Crystal  Symmetry  Method  Electronic density of states at the Fermi level N(EF) [per eV per atom]
triclinic Mg-Pt-Sn compound Mg2PtSn2  P-1  r²SCAN  0.35
Sr3Zn3Ga8  C2/m  r²SCAN  0.34
tetragonal tantalum nickel arsenide Ta5Ni4As4  I4/m  r²SCAN  0.39
tetragonal Ti-Pt-Cu compound TiPt2Cu  I4/mmm  r²SCAN  0.43